Computed values

## Al$_2$Se$_2$S [#8], using the Ga$_2$Se$_2$S cell parameters
evGW0@r2SCAN results
calculated band gap: 3.51 eV

## Mn2FeO3 [I-4m2]
r2SCAN+U results
density: 4.61 g/cm³